At the r²SCAN level, Ba2 Ir1 O6 Pd1 in I4/m shows a net moment m per formula unit of 0.00 Bohr magnetons. At the HSE level, Lu2 O4 Zn1 in Fd3̄m shows a magnetic moment of 0.00 μB/formula unit.